formula  symmetry  functional  result
brownmillerite-type Sr2Co2O5  Ima2, no. 46  r²SCAN  volume of the unit cell (Z = 4) 478.8 Å³
CdSe  R3m  r²SCAN  volume of the unit cell (hexagonal axes) 520.6 Å³; number of atoms in the cell 18
Rb2Ba2Mg7Ga4F24  P-3m1, no. 164  r²SCAN  volume of the unit cell (39 atoms) 516.4 Å³; volume per atom 13.24 Å³
CuGaAl  F-43m, no. 216  PET-OMat-S (machine-learned potential)  volume of the unit cell 193.3 Å³; number of formula units Z 4; volume per atom 16.11 Å³
Ta2CB  P-6m2, no. 187  HSE03  volume of the unit cell (4 atoms) 54.37 Å³
Y4AsBiSb2  Cmmm, no. 65  PET-MAD-S 1.6 (machine-learned potential)  volume of the unit cell (16 atoms) 462.1 Å³
Ba2CaAu  Amm2, no. 38  HSE06  volume of the unit cell 368.1 Å³; number of atoms in the cell 8; volume per atom 46.02 Å³
MgTiSi2Te6  R3, no. 146  r²SCAN  volume of the unit cell (hexagonal axes, Z = 3) 929.1 Å³
ordered CsSr0.5Ca0.5Bi  P-4m2, no. 115  r2SCAN+rVV10  volume of the unit cell 280.9 Å³; number of atoms in the cell 6
K2Ca2SbBi  P4mm, no. 99  HSE06  volume of the unit cell (Z = 1) 241.5 Å³
trigonal V6C5  -  r²SCAN  volume of the unit cell 320.1 Å³; number of atoms in the cell 33
Cu5ZnAl2  Cmmm, no. 65  PBEsol  volume of the unit cell 196.5 Å³; number of formula units Z 2